Calculated properties

CdI2-type PdTe2; DFT-PBEsol; conventional cell volume (Z = 1): 71.58 Å³
Na2Ni2(SO4)3 [C2/c]; r2SCAN+U; unit cell volume (76 atoms): 903.6 Å³
Sr8Y3Cu8CrNb4O32 [Cm]; r2SCAN+U; unit-cell volume (112 atoms): 1378 Å³
Na3BaCa2P2Sb [Amm2]; DFT-PBEsol; volume of the conventional unit cell: 464.9 Å³; number of atoms in the cell: 18